Simulation summary

Sc7Al3 [Immm] | r²SCAN | bare plasma frequency ω_pl 2.13 eV | Fermi velocity v_F (rms) 2.11 ×10⁵ m/s | interconnect figure of merit ρλ 26.1 ×10⁻¹⁶ Ω m² | minimum plasma frequency 1.78 eV | plasma frequency along the direction where it is highest 2.40 eV | ρλ product along the best axis 21.7 ×10⁻¹⁶ Ω m²